Calculated properties

InGaP2 in Cm
functional: PET-OMat-S+D3(BJ) (machine-learned potential)
conventional cell volume: 363.5 Å³
number of formula units Z: 4

Ti3Ru2Al in P4/mmm
functional: HSE06
conventional cell volume: 88.15 Å³
number of atoms in the cell: 6

Li2BaPt2 in I4/mmm
functional: r2SCAN
cell volume (Z = 2): 208.0 Å³

B2 AlRu
functional: SCAN
unit cell volume (Z = 1): 26.03 Å³

ordered Sn0.5Ge0.5 in P-3m1
functional: GFN1-xTB (tight binding)
volume of the unit cell (4 atoms): 114.2 Å³

CdHg2Se3 in Cc
functional: Stillinger-Weber (force field)
unit-cell volume: 671.8 Å³
number of atoms in the cell: 24

B2Al4P3As3 in P3m1
functional: PET-OMAD-S (machine-learned potential)
volume of the unit cell: 221.8 Å³
number of atoms in the cell: 12

PbScAlSnO6 in R3
functional: r2SCAN
unit cell volume (hexagonal axes): 361.5 Å³
number of formula units Z: 3

SiC in Cm
functional: PBE
unit cell volume (Z = 6): 127.6 Å³
volume per atom: 10.64 Å³

C4H10N2O4 in P21/c
functional: rVV10
cell volume: 334.8 Å³
number of formula units Z: 2
volume per atom: 8.371 Å³

Ba2S3 in Immm
functional: PBE
volume of the conventional unit cell (10 atoms): 311.5 Å³

AgCuGa2Se4 in I-42m
functional: HISS+SOC
unit cell volume: 371.0 Å³
number of atoms in the cell: 16

ZrAuIn in P6_3mc
functional: r2SCAN
unit-cell volume: 126.4 Å³
number of formula units Z: 2

BaPdAu11 in C2/m
functional: r2SCAN
unit cell volume: 507.3 Å³
number of formula units Z: 2

Ca4Ag2N in I4_1/amd
functional: r2SCAN
conventional cell volume (Z = 4): 665.3 Å³

B2 CoAl
functional: LDA
volume of the conventional unit cell: 21.67 Å³
number of atoms in the cell: 2
volume per atom: 10.84 Å³

ordered Hf0.75Zr0.25O2 in C2/m
functional: r2SCAN
unit-cell volume (24 atoms): 303.3 Å³

SrCu in P63/mmc
functional: vdW-DF-cx
conventional cell volume (8 atoms): 233.8 Å³

TaSiC2 in P3m1
functional: MACE-MPA-0 (machine-learned potential)
cell volume V: 98.58 Å³
number of formula units Z: 2

ordered Mo0.5W0.5Pd2 in Pmmn
functional: PBEsol
volume of the unit cell (12 atoms): 174.8 Å³

Hf3Pd3CuAu2In3 in Imm2
functional: PET-OMAD-S (machine-learned potential)
unit cell volume: 419.8 Å³
number of atoms in the cell: 24

Ir2Cu3Al3 in P-6m2
functional: PET-OMAD-S (machine-learned potential)
unit-cell volume: 114.4 Å³
number of atoms in the cell: 8
volume per atom: 14.30 Å³

Li2FeO3 in P2_1/c
functional: r²SCAN+U
volume of the conventional unit cell (24 atoms): 201.4 Å³

RbLaTl2I6 in R3
functional: r2SCAN
volume of the conventional unit cell (hexagonal axes): 1527 Å³
number of formula units Z: 3

Li2TeI4Br2 in C2
functional: MACE-MPA-0+D3(BJ) (machine-learned potential)
unit-cell volume: 586.5 Å³
number of formula units Z: 2

Ti5H4S2 in I4/mmm
functional: PBEsol
unit cell volume: 237.8 Å³
number of formula units Z: 2

In3GaN4 in Cm
functional: PBEsol
unit cell volume: 230.3 Å³
number of formula units Z: 2

TiRhP in P-62m
functional: SevenNet-l3i5 (machine-learned potential)
unit-cell volume (9 atoms): 127.1 Å³

Y4GaScN6 in C2/m
functional: r2SCAN
unit-cell volume (24 atoms): 322.0 Å³

CaNd2Ni4Ga2 in C2/m
functional: MACE-MPA-0 (machine-learned potential)
unit cell volume: 345.1 Å³
number of formula units Z: 2

Cd2AlNbS6 in R3
functional: MACE-MPA-0 (machine-learned potential)
volume of the unit cell (hexagonal axes): 636.9 Å³
number of formula units Z: 3
volume per atom: 21.23 Å³

MgPt2Si2 in Cmcm
functional: MACE-MPA-0 (machine-learned potential)
volume of the unit cell: 335.2 Å³
number of atoms in the cell: 20
volume per atom: 16.76 Å³